{"formula": "defect chalcopyrite HgAl2Se4", "case": "Mn replacing Al, site 2c at 0 0.5 0.25", "xc": "r²SCAN with HSE06 band edges", "remark": "further charges may be stable", "zero-phonon line (ZPL) for electron capture at q = 0 [eV]": 1.47, "E_rel (e⁻ capture at q = 0) [eV]": 0.28, "mean phonon energy ħω for electron capture at q = 0 [meV]": 28, "PL band maximum ħω_max for radiative capture of a CBM electron in charge state 0 [eV]": 1.18}
{"formula": "BaMo4O8(PO4)2", "sg": "I-42m", "case": "Ta replacing Mo", "xc": "r²SCAN with HSE06 band edges", "zero-phonon line energy E_ZPL for capture of a hole by the defect with charge -1 [eV]": 2.60, "reorganization energy for hole capture by the q = -1 defect [eV]": 1.14, "mean phonon energy ħω for hole capture at q = -1 [meV]": 64, "Huang–Rhys factor (lower bound) for hole capture in the -1 charge state": 18.0, "classical NMP hole-capture barrier (initial charge state -1) [eV]": 0.47, "emission peak energy for radiative hole capture in charge state -1 [eV]": 1.46}
{"formula": "hexagonal delafossite copper scandium oxide", "case": "Cl replacing O", "xc": "r²SCAN with HSE06 band edges", "remark": "further charges may be stable", "zero-phonon line energy E_ZPL for capture of a hole by the defect with charge -1 [eV]": 2.60, "reorganization energy for hole capture by the q = -1 defect [eV]": 0.83, "mean phonon energy ħω for hole capture at q = -1 [meV]": 47, "classical NMP hole-capture barrier (initial charge state -1) [eV]": 0.94, "emission peak energy for radiative hole capture in charge state -1 [eV]": 1.77, "PL band width W(300 K) for hole capture by the -1 state [eV]": 0.55}
{"formula": "scandium tellurate (Sc2TeO6)", "sg": "P4_2/mnm", "case": "Te monovacancy", "xc": "r²SCAN with HSE06 band edges", "zero-phonon line (ZPL) for electron capture at q = -3 [eV]": 2.20, "E_rel (e⁻ capture at q = -3) [eV]": 1.26, "mean phonon energy ħω for electron capture at q = -3 [meV]": 85, "Huang–Rhys factor S (lower bound, electron capture, q = -3)": 14.8, "classical electron capture barrier ΔE_b (initial charge -3) [eV]": 0.18, "PL band maximum ħω_max for radiative capture of a CBM electron in charge state -3 [eV]": 0.94}
{"formula": "Al2CS", "sg": "I-42d", "case": "B on C's site", "xc": "r²SCAN with HSE06 band edges", "zero-phonon line energy E_ZPL for capture of a hole by the defect with charge -1 [eV]": 1.63, "reorganization energy for hole capture by the q = -1 defect [eV]": 0.44, "mean phonon energy ħω for hole capture at q = -1 [meV]": 53, "Huang–Rhys factor (lower bound) for hole capture in the -1 charge state": 8.3, "classical NMP hole-capture barrier (initial charge state -1) [eV]": 0.80, "emission peak energy for radiative hole capture in charge state -1 [eV]": 1.19}
{"formula": "Bi2MgO4", "sg": "C2/m", "case": "Bi on Mg's site", "xc": "r²SCAN with HSE06 band edges", "remark": "further charges may be stable", "zero-phonon line (ZPL) for electron capture at q = +3 [eV]": 1.80, "E_rel (e⁻ capture at q = +3) [eV]": 1.07, "mean phonon energy ħω for electron capture at q = +3 [meV]": 67, "Huang–Rhys factor S (lower bound, electron capture, q = +3)": 16.1}
{"formula": "2H-tungsten(IV) sulfide", "case": "F replacing S", "xc": "DD-RSH-CAM", "zero-phonon line (ZPL) for electron capture at q = +1 [eV]": 0.96, "E_rel (e⁻ capture at q = +1) [eV]": 0.50, "mean phonon energy ħω for electron capture at q = +1 [meV]": 25, "Huang–Rhys factor S (lower bound, electron capture, q = +1)": 19.7, "classical electron capture barrier ΔE_b (initial charge +1) [eV]": 0.10, "PL band maximum ħω_max for radiative capture of a CBM electron in charge state +1 [eV]": 0.46}
{"formula": "indium sesquitelluride (In2Te3)", "sg": "I4_1md", "case": "Sb replacing Te, site 8b at 0 0.24 0.23", "xc": "r²SCAN+rVV10 with HSE06 band edges", "zero-phonon line (ZPL) for electron capture at q = 0 [eV]": 1.33, "E_rel (e⁻ capture at q = 0) [eV]": 0.32, "mean phonon energy ħω for electron capture at q = 0 [meV]": 12, "Huang–Rhys factor S (lower bound, electron capture, q = 0)": 26.6, "classical electron capture barrier ΔE_b (initial charge 0) [eV]": 0.79, "PL band maximum ħω_max for radiative capture of a CBM electron in charge state 0 [eV]": 1.01}
{"formula": "Ca6HfO8", "sg": "Fm-3m", "case": "Ca monovacancy", "xc": "r²SCAN with HSE06 band edges", "zero-phonon line (ZPL) for electron capture at q = -1 [eV]": 4.22, "E_rel (e⁻ capture at q = -1) [eV]": 1.16, "mean phonon energy ħω for electron capture at q = -1 [meV]": 49, "Huang–Rhys factor S (lower bound, electron capture, q = -1)": 23.8, "classical electron capture barrier ΔE_b (initial charge -1) [eV]": 2.00, "PL band maximum ħω_max for radiative capture of a CBM electron in charge state -1 [eV]": 3.05}
{"formula": "NaY(PO4)F", "sg": "C2/m", "case": "Mg replacing Y", "xc": "r²SCAN with HSE06 band edges", "remark": "further charges may be stable", "zero-phonon line (ZPL) for electron capture at q = 0 [eV]": 5.67, "E_rel (e⁻ capture at q = 0) [eV]": 1.46, "mean phonon energy ħω for electron capture at q = 0 [meV]": 84, "Huang–Rhys factor S (lower bound, electron capture, q = 0)": 17.4, "classical electron capture barrier ΔE_b (initial charge 0) [eV]": 3.02, "PL band maximum ħω_max for radiative capture of a CBM electron in charge state 0 [eV]": 4.20}
{"formula": "Ba2Y2O5", "sg": "C2/m", "case": "Mg replacing Y", "xc": "r²SCAN with HSE06 band edges", "zero-phonon line (ZPL) for electron capture at q = 0 [eV]": 3.35, "E_rel (e⁻ capture at q = 0) [eV]": 1.25, "mean phonon energy ħω for electron capture at q = 0 [meV]": 46, "Huang–Rhys factor S (lower bound, electron capture, q = 0)": 27.0, "classical electron capture barrier ΔE_b (initial charge 0) [eV]": 0.87, "PL band maximum ħω_max for radiative capture of a CBM electron in charge state 0 [eV]": 2.09}
{"formula": "monoclinic dibarium titanate", "case": "F replacing O, site 4e at 0.28 0.01 0.57", "xc": "HSE06", "remark": "further charges may be stable", "zero-phonon line energy E_ZPL for capture of a hole by the defect with charge 0 [eV]": 4.50, "reorganization energy for hole capture by the q = 0 defect [eV]": 1.51, "mean phonon energy ħω for hole capture at q = 0 [meV]": 59, "Huang–Rhys factor (lower bound) for hole capture in the 0 charge state": 25.7, "classical NMP hole-capture barrier (initial charge state 0) [eV]": 1.47, "emission peak energy for radiative hole capture in charge state 0 [eV]": 2.99}
{"formula": "BaSrO2", "sg": "R-3m", "case": "Sr monovacancy", "xc": "r²SCAN with HSE06 band edges", "remark": "further charges may be stable", "zero-phonon line (ZPL) for electron capture at q = -1 [eV]": 2.96, "E_rel (e⁻ capture at q = -1) [eV]": 0.75, "mean phonon energy ħω for electron capture at q = -1 [meV]": 35, "Huang–Rhys factor S (lower bound, electron capture, q = -1)": 21.2, "classical electron capture barrier ΔE_b (initial charge -1) [eV]": 1.65, "PL band maximum ħω_max for radiative capture of a CBM electron in charge state -1 [eV]": 2.22}
{"formula": "diyttrium triselenide (Y2Se3)", "sg": "Fddd", "case": "Mn replacing Y, site 16g at 0.12 0.12 0.04", "xc": "r²SCAN+rVV10 with HSE06 band edges", "zero-phonon line (ZPL) for electron capture at q = 0 [eV]": 1.15, "E_rel (e⁻ capture at q = 0) [eV]": 0.47, "mean phonon energy ħω for electron capture at q = 0 [meV]": 21, "Huang–Rhys factor S (lower bound, electron capture, q = 0)": 22.0, "classical electron capture barrier ΔE_b (initial charge 0) [eV]": 0.25, "PL band maximum ħω_max for radiative capture of a CBM electron in charge state 0 [eV]": 0.68}
{"formula": "Cu2InAlSe4", "sg": "I-4", "case": "Sn on In's site", "xc": "r²SCAN with HSE06 band edges", "zero-phonon line energy E_ZPL for capture of a hole by the defect with charge 0 [eV]": 1.08, "reorganization energy for hole capture by the q = 0 defect [eV]": 0.27, "mean phonon energy ħω for hole capture at q = 0 [meV]": 21, "Huang–Rhys factor (lower bound) for hole capture in the 0 charge state": 13.0, "classical NMP hole-capture barrier (initial charge state 0) [eV]": 0.59, "emission peak energy for radiative hole capture in charge state 0 [eV]": 0.80}
{"formula": "Na3AgO2", "sg": "Ibam", "case": "N replacing O", "xc": "r²SCAN with HSE06 band edges", "zero-phonon line energy E_ZPL for capture of a hole by the defect with charge -1 [eV]": 1.61, "reorganization energy for hole capture by the q = -1 defect [eV]": 0.42, "mean phonon energy ħω for hole capture at q = -1 [meV]": 46, "Huang–Rhys factor (lower bound) for hole capture in the -1 charge state": 9.1, "classical NMP hole-capture barrier (initial charge state -1) [eV]": 0.85, "emission peak energy for radiative hole capture in charge state -1 [eV]": 1.19}